Calculated properties

At the HSE06 hybrid DFT level, Mg2GaSbN4 (Pm) shows a total energy with respect to the Pmn21-ordered phase of 72.66 meV per atom.